Simulation summary

scandium tungstate (space group P2/c, #13)
functional: r2SCAN meta-GGA
dNN(W–O): 1.76 Å
dNN(Sc–O): 2.05 Å

Sr2Au6ZnAl (space group C2/m, #12)
functional: r2SCAN meta-GGA
dNN(Au–Al): 2.56 Å
dNN(Au–Zn): 2.59 Å
dNN(Sr–Au): 3.22 Å

C14H8F16I2N2 (space group P-1)
functional: r2SCAN+rVV10
dNN(C–H): 1.09 Å
dNN(C–N): 1.15 Å
dNN(C–F): 1.34 Å
dNN(C–I): 2.17 Å

Y3AgIn5 (space group P-62m, #189)
functional: r2SCAN meta-GGA
dNN(Ag–In): 2.91 Å
shortest In–In distance: 2.91 Å
dNN(Y–Ag): 3.08 Å

ordered Mg0.25Cd0.75Te (space group P-43m, #215)
functional: r2SCAN+rVV10
dNN(Mg–Te): 2.78 Å
dNN(Cd–Te): 2.82 Å

Hf6ON (space group R-3, #148)
functional: r2SCAN meta-GGA
dNN(Hf–N): 2.22 Å
dNN(Hf–O): 2.25 Å

Ra3AlO5 (space group I4/mcm)
functional: r2SCAN meta-GGA
dNN(Al–O): 1.77 Å
dNN(Ra–O): 2.74 Å

La2Ni2Ga (space group C2/c, #15)
functional: r2SCAN meta-GGA
shortest Ni–Ni distance: 2.58 Å
dNN(Ni–Ga): 2.60 Å
dNN(La–Ni): 2.86 Å

Sc2MnFeSi2C (space group Cm, #8)
functional: r2SCAN meta-GGA
dNN(Fe–C): 1.82 Å
dNN(Mn–C): 1.82 Å
dNN(Fe–Si): 2.30 Å
dNN(Mn–Si): 2.32 Å
dNN(Sc–C): 2.38 Å

Y3IrAl3SnGe (space group P-6, #174)
functional: r2SCAN meta-GGA
dNN(Ir–Al): 2.66 Å
dNN(Al–Ge): 2.82 Å
dNN(Al–Sn): 2.87 Å
dNN(Y–Ir): 2.89 Å

CaAu2Ga (space group Pnma, #62)
functional: r2SCAN meta-GGA
dNN(Au–Ga): 2.58 Å
dNN(Ca–Au): 3.13 Å

Rh2PtGa3 (space group P-3m1)
functional: r2SCAN meta-GGA
dNN(Rh–Ga): 2.57 Å
dNN(Pt–Ga): 2.63 Å